Computed values

Calculations on Na$_2$Pb$_2$S$_3$ (space group R$\bar{3}$m, no. 166) with r2SCAN+rVV10 (remark: the magnetic order is undecided) yield a magnetic moment per atom of 0.06 μB/atom. With DFT (PBEsol), we obtain for half-Heusler LiZnP (uniaxial [111] strain of -1.5%) a computed bandgap of 1.07 eV. As measured, unstrained LiZnP (F-43m) has a band gap of 2.04 eV (direct). Calculations on Zn2(Se2O4)(SeO3) (space group P1) with r2SCAN+rVV10, harmonic yield a min ω$_{opt}$(Γ) (r2SCAN, < 0 if imaginary) of 58 cm^-1, a highest q = 0 phonon frequency from the analytic part of the r2SCAN dynamical matrix of 835 cm^-1, a DFT (r2SCAN) frequency of the lowest-lying period-doubling lattice mode (imaginary taken as negative) of 26 cm^-1, a largest-magnitude imaginary frequency in the r2SCAN phonon spectrum (shown as negative, 0 if none) of 0 cm^-1, a highest r2SCAN phonon frequency of 860 cm^-1 and a centre of gravity of the r²SCAN vibrational density of states of 335 cm^-1. With r2SCAN+U, we obtain for Na$_3$PbCr$_3$O$_8$ (space group R$\bar{3}$m, no. 166) a computed minimum direct band gap of 2.38 eV. Calculations on NaAgAs2S4 (space group C2) with DFT (r2SCAN) (remark: without LO-TO splitting) yield a highest optical phonon frequency at Γ of 372 cm^-1. With HSE (33% exact exchange) with PBEsol spin-orbit shift, we obtain for 10^20.3 cm⁻³ Be-doped GaSb from growth at 680 °C and anion share 0.8 an acceptor ionization energy E$_A$ of 0.0107 eV. Calculations on ordered Zr$_{0.25}$Ti$_{0.75}$NiSn (space group P$\bar{4}$3m, no. 215) with PET-OMAD-S (machine-learned potential) yield a cell volume per atom of 17.3 Å^3/atom. Calculations on Rb2TeO3 (space group P-3) with DFT (r2SCAN) yield an E$_{form}$ of -1.61 eV/atom. Calculations on NaCu3TiSe4 (space group P-43m) with hybrid DFT (HSE06) yield a cell volume per atom of 22.9 Å^3/atom. Calculations on defect chalcopyrite HgGa$_2$S$_4$ (space group I$\bar{4}$, no. 82) with a calculation of effective masses (r2SCAN on HSE06's structure, without spin-orbit coupling) yield an averaged hole mass from the r2SCAN meta-GGA of 1.30 m_e, an electron DOS mass of 0.22 m_e, a lightest principal electron mass of 0.20 m_e, an electron effective mass in the heaviest direction of 0.28 m_e, a splitting between the lowest and next conduction bands at the conduction band minimum of 1.98 eV and a hole density-of-states effective mass of 4.47 m_e. Calculations on ZrSe$_3$ (space group P2$_1$/m, no. 11) with r2SCAN+D3 yield a mass per unit volume of 5.68 g/cm3 and a decomposition energy (negative if stable) of -64 meV atom⁻¹. With DFT (PBE), we obtain for Ag$_4$GeS$_4$ (space group P$\bar{4}$2$_1$c, no. 114) a magnetic moment per atom of 0.00 μB/atom.